Calculations on Co3Ni (C2/m) with r²SCAN yield a bulk modulus of 218 GPa. Calculations on LiAlW7Si13N28 (R3) with r²SCAN yield a bulk modulus of 107 GPa. Calculations on Fe3NiP2 (P-62m) with r²SCAN yield a bulk modulus of 180 GPa. Calculations on Ni6CuAgAl4 (I4/mmm) with PET-OMat-S (machine-learned potential) yield a bulk modulus of 152 GPa. With r²SCAN, we obtain for YCoNi2Ga4 (R-3m) a bulk modulus of 116 GPa. Calculations on Tb2Co(SO4)2(TeO3)2 (P-1) with r2SCAN+U yield a bulk modulus of 50 GPa. With r²SCAN, we obtain for Dy12Re5C15 (P-62m) a bulk modulus of 139 GPa. Calculations on La2NiTcO6 (P2_1/c) with r²SCAN yield a bulk modulus of 168 GPa.